Task: estimate the r²SCAN result for La2Pt7 in R-3m.
Answer: plasma frequency 2.42 eV, r.m.s. Fermi speed 2.19 ×10⁵ m/s, λ × ρ0 21.4 ×10⁻¹⁶ Ω m², smallest intraband plasma frequency 2.18 eV, highest plasma frequency ωp in any direction 2.53 eV and electrical resistivity times electron mean free path (ρ·λ) for transport along the best axis 20.1 ×10⁻¹⁶ Ω m²

Task: estimate the r²SCAN result for RhPd8Ag2 in C2/m.
Answer: plasma frequency 4.70 eV, r.m.s. Fermi speed 3.67 ×10⁵ m/s, λ × ρ0 11.9 ×10⁻¹⁶ Ω m², smallest intraband plasma frequency 4.54 eV, highest plasma frequency ωp in any direction 4.85 eV and electrical resistivity times electron mean free path (ρ·λ) for transport along the best axis 10.8 ×10⁻¹⁶ Ω m²

Q: What does r2SCAN+U give for AgMnO3 in Cmmm?
A: The plasma frequency is 1.97 eV, the r.m.s. Fermi speed is 2.33 ×10⁵ m/s, the λ × ρ0 is 34.3 ×10⁻¹⁶ Ω m², the smallest intraband plasma frequency is 1.30 eV, the highest plasma frequency ωp in any direction is 2.36 eV and the electrical resistivity times electron mean free path (ρ·λ) for transport along the best axis is 27.5 ×10⁻¹⁶ Ω m².

Q: What does r²SCAN give for Ag2AuGe in C2/c?
A: The plasma frequency is 6.78 eV, the r.m.s. Fermi speed is 10.3 ×10⁵ m/s, the λ × ρ0 is 11.8 ×10⁻¹⁶ Ω m², the smallest intraband plasma frequency is 5.60 eV, the highest plasma frequency ωp in any direction is 8.15 eV and the electrical resistivity times electron mean free path (ρ·λ) for transport along the best axis is 8.87 ×10⁻¹⁶ Ω m².

Q: What does r²SCAN give for Sc5Zn24 in I-43m?
A: The plasma frequency is 3.05 eV, the r.m.s. Fermi speed is 4.50 ×10⁵ m/s and the λ × ρ0 is 28.2 ×10⁻¹⁶ Ω m².

Q: What does r²SCAN give for NbCo4Ga3 in R-3m?
A: The plasma frequency is 2.98 eV, the r.m.s. Fermi speed is 3.38 ×10⁵ m/s, the λ × ρ0 is 20.6 ×10⁻¹⁶ Ω m², the smallest intraband plasma frequency is 2.42 eV, the highest plasma frequency ωp in any direction is 3.23 eV and the electrical resistivity times electron mean free path (ρ·λ) for transport along the best axis is 17.3 ×10⁻¹⁶ Ω m².

Task: estimate the r²SCAN result for Au7Sn in C2/m.
Answer: plasma frequency 6.94 eV, r.m.s. Fermi speed 10.8 ×10⁵ m/s, λ × ρ0 11.3 ×10⁻¹⁶ Ω m², smallest intraband plasma frequency 6.64 eV, highest plasma frequency ωp in any direction 7.19 eV and electrical resistivity times electron mean free path (ρ·λ) for transport along the best axis 10.7 ×10⁻¹⁶ Ω m²

Q: What does r²SCAN give for Ca5Ga2 in Ibam?
A: The plasma frequency is 1.12 eV, the r.m.s. Fermi speed is 2.48 ×10⁵ m/s, the λ × ρ0 is 115 ×10⁻¹⁶ Ω m², the smallest intraband plasma frequency is 0.81 eV, the highest plasma frequency ωp in any direction is 1.26 eV and the electrical resistivity times electron mean free path (ρ·λ) for transport along the best axis is 85.1 ×10⁻¹⁶ Ω m².